Cu2SrZn9 (I41/amd, No. 141)
functional: DFT (r2SCAN)
mean Sr Bader volume: 18.2 Å³
mean Cu Bader volume: 14.4 Å³
mean Zn Bader volume: 15.4 Å³

Pt5Si (C2/m, No. 12)
functional: DFT (r2SCAN)
mean Pt Bader volume: 16.7 Å³
mean Si Bader volume: 7.4 Å³